* LaAgGa2Al (I-4m2): SevenNet-0 (machine-learned potential) volume of the conventional unit cell (10 atoms) 209.6 Å³, volume per atom 20.96 Å³
* Na3LiB4C4 (P-6m2): HSEsol volume of the conventional unit cell 107.6 Å³, number of formula units Z 1, volume per atom 8.971 Å³